Calculated properties

Within LDA, FeSi-type RuSi (P2<sub>1</sub>3) is found to have a volume of the conventional unit cell (8 atoms) of 102.2 Å³.
hexagonal intermetallic ErPt (P6<sub>3</sub>/mmc) was studied in PBEsol, where its cell volume V (4 atoms) equals 88.64 Å³.